When CNi2Ta4 [Fd-3m] is calculated with DFT-r2SCAN, the shortest Ta–C bond length is 2.16 Å and the shortest Ta–Ni bond length is 2.49 Å.
We ran DFT-r2SCAN on BaO6RuSn [P-31c] and found that its shortest Ru–O bond length is 1.92 Å, its shortest Sn–O bond length is 2.06 Å and its shortest Ba–O bond length is 2.72 Å.
When C10H16N8O3 [I41] is calculated with r2SCAN+rVV10, the shortest H–O bond length is 0.98 Å, the shortest H–N bond length is 1.02 Å, the shortest C–H bond length is 1.08 Å, the shortest C–O bond length is 1.23 Å and the shortest C–N bond length is 1.33 Å.
We ran r2SCAN+U on MgNiO6Pu [C2/c] and found that its shortest Ni–O bond length is 1.87 Å, its shortest Pu–O bond length is 1.94 Å and its shortest Mg–O bond length is 2.09 Å.
We ran DFT-r2SCAN on B18ClLi7 [Amm2] and found that its B–B nearest-neighbor distance is 1.70 Å, its shortest Li–B bond length is 2.25 Å and its shortest Li–Cl bond length is 2.34 Å.
When Cu3NiSe4 [P-43m] is calculated with DFT-r2SCAN, the shortest Cu–Se bond length is 2.37 Å and the shortest Ni–Se bond length is 2.37 Å.
We ran DFT-r2SCAN on Ca3In2 [P42/mnm] and found that its In–In nearest-neighbor distance is 3.11 Å and its shortest Ca–In bond length is 3.24 Å.
We ran r2SCAN+rVV10 on Br4Cl2OsRb2 [C2/m] and found that its shortest Os–Cl bond length is 2.30 Å, its shortest Os–Br bond length is 2.52 Å and its shortest Rb–Cl bond length is 3.39 Å.
When Hf4In5V2 [P2/m] is calculated with DFT-r2SCAN, the V–V nearest-neighbor distance is 2.51 Å, the shortest Hf–V bond length is 2.79 Å, the shortest V–In bond length is 2.90 Å and the In–In nearest-neighbor distance is 3.04 Å.
When Ag2AlBSe4 [I-4] is calculated with DFT-r2SCAN, the shortest B–Se bond length is 2.08 Å, the shortest Al–Se bond length is 2.40 Å and the shortest Ag–Se bond length is 2.62 Å.
We ran DFT-r2SCAN on potassium gallium sulfate (KGa(SO4)2) [C2/m] and found that its shortest S–O bond length is 1.44 Å, its shortest Ga–O bond length is 1.93 Å and its shortest K–O bond length is 2.82 Å.
We ran DFT-r2SCAN on CaNiSi3 [Cmmm] and found that its shortest Ni–Si bond length is 2.26 Å and its shortest Ca–Si bond length is 3.00 Å.
We ran DFT-r2SCAN on Cs3F5OTi [I4mm] and found that its shortest Ti–O bond length is 1.70 Å, its shortest Ti–F bond length is 1.94 Å and its shortest Cs–F bond length is 2.79 Å.
When Fe16Hf6Si7 [Fm-3m] is calculated with DFT-r2SCAN, the shortest Fe–Si bond length is 2.36 Å and the shortest Hf–Fe bond length is 2.84 Å.
We ran DFT-r2SCAN on HoO12P4Rb [P21/c] and found that its shortest P–O bond length is 1.48 Å, its shortest Ho–O bond length is 2.27 Å and its shortest Rb–O bond length is 2.90 Å.
We ran r2SCAN+rVV10 on C3H8NNaO6S [P21/c] and found that its shortest O–H bond length is 0.97 Å, its shortest N–H bond length is 1.03 Å, its shortest C–H bond length is 1.09 Å, its shortest C–O bond length is 1.26 Å, its shortest O–S bond length is 1.46 Å and its shortest Na–O bond length is 2.29 Å.